First-principles data

We ran r2SCAN-L on a neutral C interstitial in Si3C2Ge [Pmn21] (24-atom cell, from the pure elements) (remark: doubtful: it includes the strain energy of another functional's geometry) and found that its energy of formation is 1.75 eV.
We ran DFT (r2SCAN) on Sr<sub>5</sub>FeMo<sub>4</sub>O<sub>15</sub> (strontium iron molybdenum oxide) [P1] and found that its Curie-Weiss temperature θ<sub>CW</sub> is -185 K.
We ran HSE06+BSE on Mg2HfTiO6 [R3] (-1.5% uniaxial strain along [0001]) and found that its E<sub>B</sub> of the lowest-lying direct exciton is 1.168 eV, its lowest optically allowed excitonic transition energy is 4.451 eV and its n(589 nm) with excitonic effects is 2.187.
When a (001)-oriented scheelite VErO<sub>4</sub> surface (d<sub>slab</sub> = 11.0 Å) is calculated with hybrid DFT (HSE06), the E<sub>vac</sub> − E<sub>VBM</sub> is 8.41 eV.
We ran DFT (r2SCAN) on In2AlPSb2 [Cm] (at 1 GPa) and found that its calculated E<sub>g</sub>^dir is 0.746 eV.
When Ag<sub>7</sub>Au<sub>4</sub>Sb (silver gold antimonide) [C2/m] is calculated with DFT (r2SCAN), the bulk resistivity times mean free path along the axis where the product is largest is 15.9 ×10⁻¹⁶ Ω m².
When C<sub>3</sub>H<sub>8</sub>ON<sub>2</sub> [Fdd2] is calculated with r2SCAN and r2SCAN+rVV10, the static dielectric constant ε<sub>0</sub> is 3.1.
When a statistically disordered mixed crystal of In<sub>0.375</sub>Ga<sub>0.625</sub>Se [R3m] is calculated with hybrid DFT (HSE06), the bandgap calculated with spin–orbit coupling (SOC) is 1.50 eV and the calculated band gap bowing parameter is 0.26 eV.
We ran DFT (r2SCAN) on the (110) surface of Y2Pd2In [P4/mbm] (ending in half a plane of In over Y) and found that its WF is 3.84 eV.
When Ti substituting for V in TaVO5 [P4/nmm] (1 in 4) is calculated with B3LYP (remark: doubtful: the moment doesn't fit the electron count, so bands are partly filled on this k-mesh), the calculated width of the largest electronic gap close to E<sub>F</sub> is 2.874 eV, the calculated ε(lowest unoccupied) − ε(highest occupied) is 0.000 eV, the total spin moment per cell is 0.747 μ_B and the largest local spin magnetic moment μ<sub>spin</sub> is 0.060 μ_B.
We ran r2SCAN+rVV10 with HSE06 band edges on Gd<sub>3</sub>NbO<sub>7</sub>(111) [Cmcm] with a CuInS<sub>2</sub>(101) [I-42d] overlayer (remark: 4f levels left out) and found that its band offset VBM(CuInS<sub>2</sub>) − VBM(Gd<sub>3</sub>NbO<sub>7</sub>) is 1.47 eV and its band offset CBM(CuInS<sub>2</sub>) − CBM(Gd<sub>3</sub>NbO<sub>7</sub>) is -1.60 eV.
We ran PET-OMat-S (machine-learned potential) on RuBi<sub>2</sub> intermetallic [Pnnm] and found that its volume per atom is 24.7 Å^3/atom.
We ran DFT (PBEsol) on the (100) surface of Zr2RuGe2 [P4/mbm] (9.7 Å film) and found that its WF is 3.98 eV.
We ran DFT (r2SCAN) on NbRh<sub>2</sub>Cu intermetallic [P4/mmm] and found that its minimum Nb–Rh interatomic distance is 2.67 Å and its minimum Rh–Cu interatomic distance is 2.67 Å.
We ran DFT (r2SCAN) on SnMgCuAgTe<sub>4</sub> [I-4] (ε_[001] = +2%, uniaxial) and found that its mean transverse strain ε<sub>trans</sub> is -0.760 %.
We ran DFT (r2SCAN) on ScGaO3 [P63cm] and found that its high-frequency dielectric constant is 4.17, its ionic permittivity is 10.6, its refractive index (RI) is 2.04, its birefringence magnitude is 0.016, its electronic zero-frequency reflectivity R(0) is 0.117 and its electronic contribution to the polarizability is 6.66 Å³ per formula unit.